compound  symmetry  method  mass density [g cm⁻³]  mean nearest-neighbor separation [angstrom]  lattice constant a [angstrom]  length of lattice vector c [angstrom]  mean distance d$_{avg}$ of the 8 nearest atoms from the Cu site [angstrom]
CuRh$_4$Ti$_5$  P4/mmm, #123  r2SCAN meta-GGA  8.101  2.658  3.101  15.23  2.651